CKNO (space group Pnma) | DFT-r2SCAN | unit cell volume (Z = 4) 313.9 Å³
Cd2SSe (space group Pmn2_1) | DFT (LDA) | unit cell volume 204.3 Å³ | number of atoms in the cell 8
CrFeMn2Ta2 (space group C2/m) | PET-OMat-S (machine-learned potential) | conventional cell volume (Z = 2) 158.7 Å³
β-Hg2MoO4 | r²SCAN+rVV10 | conventional cell volume 485.8 Å³ | number of formula units Z 4 | volume per atom 17.35 Å³
Al2AsSb (space group Cm) | PET-MAD-S 1.6 (machine-learned potential) | unit cell volume 418.1 Å³ | number of formula units Z 4 | volume per atom 26.13 Å³
elpasolite AgBiBr6Cs2 | PET-OMAD-S (machine-learned potential) | unit cell volume 1400 Å³ | number of atoms in the cell 40 | volume per atom 35.00 Å³
HfZrTa2Se8 (space group P2/m) | rev-vdW-DF2 | volume of the conventional unit cell 278.2 Å³ | number of atoms in the cell 12 | volume per atom 23.19 Å³
Mg3B4O (space group R-3m) | DFT-r2SCAN | cell volume V (hexagonal axes, 48 atoms) 457.4 Å³